* LaTeCl in P4/nmm, at 600 K: r2SCAN+rVV10 median mean free path of heat carriers 6.3 nm, v_median of heat-carrying phonons 2.2 km s⁻¹, thermal-conductivity-weighted median phonon lifetime 3.3 ps
* MgCrO4 in No. 12, 300 K: r2SCAN median mean free path of heat carriers 2.0 nm, v_median of heat-carrying phonons 2.2 km s⁻¹, thermal-conductivity-weighted median phonon lifetime 1.0 ps